DFT results

PdRu₅Ge₃ (#38), in the PdPt₅Ge₃ lattice | PBEsol+DMFT | γ_el 41.580 mJ/(mol K²)
Ti₄IrCu, (110) slab, about 8 Å thick, with lithium in place of the outermost copper | PBEsol+DMFT | γ_el 24.396 mJ/(mol K²)
WRhPt (I4mm) | PBEsol+DMFT | γ_el 5.991 mJ/(mol K²)
CoRuAu₂ (#119), in the RuRhAu₂ lattice | PBEsol+DMFT | γ_el 106.84 mJ/(mol K²)
IrCo₃Ni (#44) | PBEsol+DMFT | γ_el 52.40 mJ/(mol K²)
ZrTaFe₂ (#123) | PBEsol+DMFT | γ_el 25.936 mJ/(mol K²)
Ti₂CoMg (#216), in the Mn₂CoMg lattice | PBEsol+DMFT | γ_el 24.704 mJ/(mol K²)
NbWC (#156) | PBEsol+DMFT | γ_el 2.688 mJ/(mol K²)